Computed values

| Formula | Symmetry | Case | Functional | Remark | Result |
|---|---|---|---|---|---|
| TaWMo₃S₁₀ | No. 8 | ultrathin sheet, 2 layers | r²SCAN+D3(BJ) | - | vacuum work function 5.9 eV |
| ScAlN₂ | No. 26 | C incorporated on the N sublattice, site 2a at 0 0.18 0.56 | r²SCAN with HSE06 band edges | - | emission FWHM at 300 K for electron capture in charge state 0 0.52 eV |
| Sr₂CoPtN | No. 123 | neutral Sr on the Pt site, 30-atom cell | r²SCAN | - | average nearest-neighbor outward relaxation at the defect site 0.085 angstrom; maximum host-atom displacement 0.337 angstrom |
| MnGa2O4 | Fd-3m | at 300 K | r²SCAN+U | - | frequency ω at which the normalized cumulative κ_L of 100 nm grains reaches 50% 95 1/cm; frequency ω at which the normalized cumulative κ_L of 100 nm grains reaches 90% 267 1/cm |
| Ca(PF₆)F | No. 2 | p-type transport | HSE06 with spin–orbit coupling | The holes are so heavy that they may hop rather than move in bands, which the calculation assumes | peak relaxation-time-normalized power factor at 300 K 11 ×10¹⁰ W/(m K² s); peak relaxation-time-normalized power factor at 600 K 9.3 ×10¹⁰ W/(m K² s); peak relaxation-time-normalized power factor at 900 K 8.7 ×10¹⁰ W/(m K² s) |
| CaScHfIr2 | I-4m2 | - | r²SCAN | - | Ca-site V_zz 1.10 ×10²¹ V/m²; asymmetry parameter η of the Ca EFG tensor 0.00; absolute value of the nuclear quadrupole coupling constant of calcium 1.08 MHz; highest nuclear quadrupole resonance frequency of calcium 0.232 MHz; Sc-site V_zz 2.41 ×10²¹ V/m²; asymmetry parameter η of the Sc EFG tensor 0.00 |
| SnGe₃O₈ | No. 71 | native Ge interstitial, in the growth that favours it most | r²SCAN with HSE06 band edges | further charges may be stable | formation energy at the VBM for charge state +4 -6.03 eV |
| Ta₃V₂Mo₃ | No. 71 | - | r²SCAN | - | volume 16 Å^3/atom |